r2SCAN gives Ca4Al5 (P6_3/mmc, no. 194) a formation enthalpy of -0.32 eV per atom.
r2SCAN+U+rVV10 predicts that Rb3Ti2Cl9 (Cmc2_1, no. 36) has a formation enthalpy of -2.12 eV per atom.